Ag2CuAsO4 [P1] | DFT-HSE06 | net magnetic moment: 0.00 μB per formula unit
Sr2Pd9Al8 [R-3m] | DFT-PBE | net magnetic moment: 0.00 μB per formula unit
Co6Al [R-3] | MS0 (remark: another spin order may be lower) | net magnetic moment: 10.62 μB per formula unit
CrRuAs2 [Pmc21] | DFT-PBE (remark: another spin order may be lower) | net magnetic moment: 2.40 μB per formula unit
Mg2CoAs2O8 [P-1] | PBEsol+SOC (remark: another spin order may be lower) | net magnetic moment: 3.00 μB per formula unit
Zr5C4N [I4/m] | DFT-r2SCAN | net magnetic moment: 0.00 μB per formula unit
AgZrTe5 [Cmcm] | r²SCAN+rVV10 | net magnetic moment: 0.00 μB per formula unit
MnCoGe2 [P21/m] | DFT-r2SCAN (remark: the magnetic order is undecided) | net magnetic moment: 4.14 μB per formula unit
Pt2CuZn [P4/mmm] | DFT-r2SCAN | net magnetic moment: 0.00 μB per formula unit
FeTiI4 [P-3m1] | r²SCAN+U | net magnetic moment: 0.00 μB per formula unit
Au2BiP2 [C2/m] | r²SCAN+rVV10 | net magnetic moment: 0.00 μB per formula unit
NbTeSe [R3m] | r²SCAN+rVV10 (remark: the magnetic order is undecided) | net magnetic moment: 0.83 μB per formula unit
alpha-NaFeO2 [R-3m] | DFT-PBE (remark: not the ground state) | net magnetic moment: 4.95 μB per formula unit
HfNb2O7 [C2/c] | DFT-r2SCAN | net magnetic moment: 0.00 μB per formula unit
Sc2CoGa [P4/mmm] | r²SCAN+SOC (remark: other calculations of this phase find no net moment) | net magnetic moment: 0.78 μB per formula unit
SrCa3O4 [Cmmm] | DFT-r2SCAN | net magnetic moment: 0.00 μB per formula unit
KBr [P63/mmc] | DFT-PBE | net magnetic moment: 0.00 μB per formula unit
Mg2Hf5O12 [P1] | DFT-r2SCAN | net magnetic moment: 0.00 μB per formula unit
K3Li2AlF9 [P-3m1] | DFT-r2SCAN | net magnetic moment: 1.00 μB per formula unit
cubic cobaltous oxide [Fm-3m] | optB86b-vdW (remark: in its own antiferromagnetic order) | net magnetic moment: 0.00 μB per formula unit
KB5C [P4/nmm] | DFT-r2SCAN | net magnetic moment: 0.00 μB per formula unit
TmRh6Si4 [P-6m2] | DFT-r2SCAN (remark: 4f moments left out) | net magnetic moment: 0.00 μB per formula unit
Tl3Ag5Te4 [Pm] | DFT-PBE | net magnetic moment: 0.00 μB per formula unit
CoPt4Ni2Cu [P4mm] | optPBE-vdW | net magnetic moment: 4.50 μB per formula unit
MnZn12 [Im-3] | OFR2 (remark: another spin order may be lower) | net magnetic moment: 3.04 μB per formula unit
BiVS4 [P-6m2] | DFT (LDA) | net magnetic moment: 0.00 μB per formula unit
Ni3Ga [Pm-3m] | DFT-r2SCAN | net magnetic moment: 0.96 μB per formula unit
H4FeNiO4 [P2/m] | r²SCAN+rVV10 (remark: another spin order may be lower) | net magnetic moment: 6.0 μB per formula unit
AcInSi [Imma] | DFT-r2SCAN | net magnetic moment: 0.00 μB per formula unit
LiCr4Co3O12 [Im-3] | DFT-r2SCAN (remark: another spin order may be lower) | net magnetic moment: 4.0 μB per formula unit
boron nitride (BN) [Immm] | r²SCAN+D4 | net magnetic moment: 0.00 μB per formula unit
HfVSe2Te2 [Pm] | PBE+D3(BJ) (remark: another spin order may be lower) | net magnetic moment: 1.34 μB per formula unit